Calculated properties

compound & space group & functional & result \\
\hline
PtTe$_5$TiY & Pmmn & r2SCAN+rVV10 & crystallographic density D$_x$ 6.94 g/cc; E$_{compound}$ − E$_{competing}$ phases 137 meV/atom; cohesive energy (E$_{coh}$) 4.33 eV per atom; DOS at E$_F$ 0.21 per eV per atom \\
Ga$_2$S$_3$ & R-3m & HSE06 + spin-orbit coupling & intrinsic charge-carrier density (n$_i$, 600 K) 8.9e+15 cm^-3; intrinsic charge-carrier density (n$_i$, 900 K) 4.4e+17 cm^-3 \\
Ca$_2$GeIr$_4$Si$_3$ & P-4m2 & r2SCAN & Si 3p orbital occupancy per atom 2.9; centroid of the occupied Si 3p PDOS (E$_F$ = 0) -4.33 eV \\
α-Co$_2$O$_7$P$_2$ & - & HSE06 & maximum absolute site-projected moment within Co spheres 2.66 μ_B \\
CuPd$_4$Sn & C2/m & r2SCAN & N(E$_F$) 0.38 per eV per atom \\
F$_6$HfV & C2/m & r2SCAN+U & NN Hf–F separation 2.00 Å; NN V–F separation 2.07 Å \\
Ba$_8$Cu$_2$Ni & C2/m & r2SCAN+rVV10 & Ba 5p orbital occupancy per atom 6.0; centroid of the occupied Ba 5p PDOS (E$_F$ = 0) -14.46 eV; Ni 3d orbital occupancy per atom 9.2; centroid of the occupied Ni 3d PDOS (E$_F$ = 0) -1.65 eV; Cu 3d orbital occupancy per atom 9.9; centroid of the occupied Cu 3d PDOS (E$_F$ = 0) -2.92 eV \\
O$_5$Sc$_2$Ti & Cmc2$_1$ & r2SCAN & frequency of the strongest IR mode 414 cm^-1; IR intensity of the most intense mode 2760 km/mol; IR intensity summed over all modes 10519 km/mol; highest longitudinal-optic (LO) polar mode frequency 857 cm^-1 \\